{"formula": "monoclinic GaIn2Se2Te", "sg": "Cm, no. 8", "case": "atomically thin sheet, 2-layer", "xc": "HSE06+D3", "cleavage energy E_cl [J/m²]": 0.19}
{"formula": "monoclinic MoSe4Ti", "sg": "Cm, no. 8", "case": "atomically thin sheet, 3-layer", "xc": "LDA", "cleavage energy E_cl [J/m²]": 0.32}
{"formula": "rhombohedral BiScTe3", "sg": "R3m, no. 160", "case": "atomically thin sheet, 2-layer", "xc": "PET-OMAD-S+D3(BJ) (machine-learned potential)", "cleavage energy E_cl [J/m²]": 0.89}
{"formula": "monoclinic Cl4NaOTa", "sg": "C2/m, no. 12", "case": "atomically thin sheet, 2-layer", "xc": "optB88-vdW", "remark": "doubtful: the cells may differ in a second way, such as a distortion that only some of them made, so their differences needn't come from the stated change", "cleavage energy E_cl [J/m²]": 0.32}